Computed values

1. hexagonal Al1 Cu1 Pd1 Zr1 [P6_3mc, No. 186]: r2SCAN (remark: metallic, and in good metals electrons carry most of the heat) Pugh's ratio B/G 2.45, longitudinal sound velocity v_L 5.53 km/s, transverse sound velocity 2.84 km/s, average acoustic velocity 3.18 km/s, Debye temperature T_D 374 K, κ_L,min 0.97 W m⁻¹ K⁻¹
2. monoclinic lanthanum diselenide [P2_1/c, No. 14]: r2SCAN and r2SCAN+rVV10 low-frequency dielectric constant 27.4
3. cubic Nb1 O2 Sc6 Ta1 [Fm-3m, No. 225]: r2SCAN+rVV10 enthalpy of formation -1.17 eV per atom
4. WMoS2Se2 [Pmc21], sheet, 2 layers: PET-OMat-S+D3(BJ) (machine-learned potential) energy of cleavage 0.53 J m⁻²